Calculated properties

compound  symmetry  theory  Mn²⁺ luminescence energy from r2SCAN+U [eV]
calcium zinc oxysulfide (CaZnOS)  P6_3mc  r²SCAN+U, scaled to measurement  2.08
magnesium aluminum oxide (Mg25Al2O28)  R-3m  r²SCAN+U, scaled to measurement  1.76
olivine lithium magnesium orthophosphate  -  r²SCAN+U, scaled to measurement  1.89
scheelite-type CaZnF4  -  r²SCAN+U, scaled to measurement  2.20
potassium magnesium fluoride (K3Mg2F7)  I4/mmm  r²SCAN+U, scaled to measurement  2.01
LuZnBe(PO4)F4  Cm  r²SCAN+U, scaled to measurement  2.00
barium strontium calcium fluoride (BaSr2Ca2F10)  R-3m  r²SCAN+U, scaled to measurement  2.40